Simulation summary

When trisodium vanadate (Na3VO4) (Pmn21, #31) is calculated with r²SCAN+rVV10, the cell volume V (Z = 2) is 231.8 Å³.

When the Y-Zr-Cu compound YZr2Cu (Immm, #71) is calculated with DFT-r2SCAN, the cell volume V (8 atoms) is 177.9 Å³.

When Ag3Cd2HgP3S12 (C2) is calculated with DFT-HSE06, the cell volume V (Z = 2) is 1042 Å³.

When the cesium rubidium magnesium germanide CsRbMgGe4 (F-43m, #216) is calculated with DFT-r2SCAN, the cell volume V (28 atoms) is 888.4 Å³.

We ran MS-B86bl on Mg2NF (I41/amd) and found that its cell volume V (16 atoms) is 180.6 Å³.

When TaNbMoMn (Imm2) is calculated with MACE-MPA-0 (machine-learned potential), the cell volume V (8 atoms) is 125.9 Å³.

We ran DFT-PBEsol on Sn4Se3Te (R-3m, #166) and found that its cell volume V (hexagonal axes) is 659.2 Å³ and its number of formula units Z is 3.

We ran DFT-PBEsol on Ta2Nb3Mn (R-3m) and found that its cell volume V (hexagonal axes) is 303.1 Å³ and its number of atoms in the cell is 18.

We ran MACE-MPA-0 (machine-learned potential) on the yttrium platinum boride YPt3B2 (P6/mmm, #191) and found that its cell volume V (Z = 1) is 85.60 Å³.

When the Pd-Ag compound Pd2Ag (I4/mmm, #139) is calculated with EAM (force field), the cell volume V is 92.50 Å³ and the number of formula units Z is 2.

When V2CGe MAX phase is calculated with PET-OMat-S (machine-learned potential), the cell volume V (Z = 2) is 95.02 Å³.

When PdCuZn4 (C2/m) is calculated with DFT-r2SCAN, the cell volume V is 161.5 Å³ and the number of atoms in the cell is 12.

When Rb4MgP2 (R-3m) is calculated with BEEF-vdW, the cell volume V (hexagonal axes) is 901.7 Å³ and the number of formula units Z is 3.

We ran r²SCAN+rVV10 on the lithium thallium lead bromide LiTlPb2Br6 (R3, #146) and found that its cell volume V (hexagonal axes, 30 atoms) is 1007 Å³ and its volume per atom is 33.57 Å³.

We ran DFT-r2SCAN on the terbium iron boride Tb4Fe3B6 (C2/m, #12) and found that its cell volume V (Z = 2) is 360.9 Å³.

When the cesium aluminum telluride CsAlTe3 (P21/c, #14) is calculated with r²SCAN+rVV10, the cell volume V is 786.0 Å³ and the number of formula units Z is 4.

We ran DFT-PBEsol on the Fe-Co-Ni compound Fe2CoNi5 (Pmmm, #47) and found that its cell volume V is 84.70 Å³, its number of atoms in the cell is 8 and its volume per atom is 10.59 Å³.

When the lithium yttrium aluminum silicide LiY2AlSi2 (P-62m, #189) is calculated with DFT-r2SCAN, the cell volume V is 357.5 Å³ and the number of formula units Z is 3.

When sodium hydroselenide (NaHSe) (P21/m, #11) is calculated with PET-OMAD-S (machine-learned potential), the cell volume V is 112.5 Å³, the number of formula units Z is 2 and the volume per atom is 18.74 Å³.

When tungsten silicide (WSi2) (Fm-3m, #225) is calculated with DFT-PBE, the cell volume V (12 atoms) is 204.8 Å³ and the volume per atom is 17.06 Å³.

We ran DFT-PBE on the zinc manganese iron fluoride ZnMnFeF6 (C2/m, #12) and found that its cell volume V (36 atoms) is 458.3 Å³.

We ran DFT-r2SCAN on Ti4SiN3 (P63/mmc) and found that its cell volume V (Z = 2) is 174.2 Å³ and its volume per atom is 10.89 Å³.

We ran DFT-PBE on the indium cobalt fluoride InCoF4 (P-43m, #215) and found that its cell volume V is 106.7 Å³ and its number of atoms in the cell is 6.

When Ta (Im-3m) is calculated with ADP (force field), the cell volume V (2 atoms) is 36.07 Å³.

When BaAuSiGe2 (I4mm, #107) is calculated with r²SCAN+SOC, the cell volume V (Z = 2) is 217.8 Å³ and the volume per atom is 21.78 Å³.

We ran DFT-PBEsol on Zr2CSe (R-3m, #166) and found that its cell volume V (hexagonal axes) is 193.9 Å³ and its number of atoms in the cell is 12.

We ran r²SCAN+rVV10 on the lanthanum tin telluride La4SnTe3 (I4/mmm, #139) and found that its cell volume V (16 atoms) is 547.5 Å³ and its volume per atom is 34.22 Å³.

We ran DFT-PBE on Pd2SiGe (P21, #4) and found that its cell volume V is 125.9 Å³ and its number of formula units Z is 2.

We ran DFT-r2SCAN on Sn3Ge3Se2S2Te2 (Cm, #8) and found that its cell volume V is 644.0 Å³ and its number of formula units Z is 2.

When As2Se3 (C2/m) is calculated with PBE+D3(BJ), the cell volume V (Z = 4) is 455.5 Å³.

When o-silicon monophosphide is calculated with r²SCAN+D3, the cell volume V (48 atoms) is 985.0 Å³ and the volume per atom is 20.52 Å³.

We ran rev-vdW-DF2 on GeSi5 (I-4m2, #119) and found that its cell volume V is 248.6 Å³ and its number of formula units Z is 2.